Simulation summary

| formula | symmetry | case | theory | mean IS (vs. metallic Ir) [mm/s] |
|---|---|---|---|---|
| BaIr2Al2 | P4/nmm | 193Ir Mössbauer spectrum | r2SCAN meta-GGA | 1.06 |